Task: estimate the r2SCAN shifted to the HSE06 gap result for tetragonal double perovskite Sr2CdWO6 in I4/m.
Answer: direct absorption onset at α = 1 μm⁻¹ 4.82 eV, calculated offset of the absorption onset above the band gap 0.18 eV, direct absorption onset at α = 10 μm⁻¹ 4.94 eV, direct absorption coefficient at 589 nm 0.00 per μm and limiting efficiency of a 0.5-micrometre-thick solar cell based on the direct absorption spectrum 0.0 %